## ScGa2PO7 [Cm]
LDA results
unit-cell volume (22 atoms): 251.0 Å³

## Ru1 Ta1 W2 [Fm-3m]
r²SCAN+SOC results
unit cell volume (16 atoms): 251.3 Å³